Calculated properties

When tetragonal NiPdCu6Be (I4mm, tetragonal) (spin-orbit: if heavy) is calculated with r2SCAN, the line resistivity at 8 nm linewidth and 300 K (square cross-section, r2SCAN with any spin-orbit coupling correction) is 13.3 μΩ cm.